We ran HSE on the monoclinic AgInSeS(11-1) surface (space group Cc, No. 9) (outermost layer Ag, subsurface S, from the bulk band edges) and found that its surface EA is 4.80 eV.
We ran r²SCAN on the (110) surface of CuPN2 (space group I-42d) (ending in N over CuP, from the bulk band edges) and found that its surface EA is 3.16 eV.
When the orthorhombic MgZn2S3(132) surface (space group Imm2, No. 44) (outermost layer MgZn2S3, subsurface MgZn2S3, from the bulk band edges) is calculated with HSE, the surface EA is 3.22 eV.
When the (100) surface of Li2BaGeO4 (space group I-42m) (5.4 Å film) is calculated with GGA-PBEsol, the surface EA is 2.67 eV.
We ran HSE on the orthorhombic IrSbS(100) surface (space group Pca21, No. 29) (outermost layer SbS, subsurface Ir, from the bulk band edges) and found that its surface EA is 4.04 eV.
We ran EV93 on the monoclinic La4N2O3(010) surface (space group C2/m, No. 12) (3.7 Å thick film) and found that its surface EA is 1.57 eV.
We ran GGA-PBEsol on the orthorhombic LaSO(110) surface (space group Cmce, No. 64) (10.7 Å thick film) and found that its surface EA is 1.83 eV.
We ran r²SCAN on the tetragonal Cu2MgGeSe4(001) surface (space group I-42m, No. 121) (outermost layer half a plane of Cu, subsurface 2 Se, from the bulk band edges) and found that its surface EA is 4.42 eV.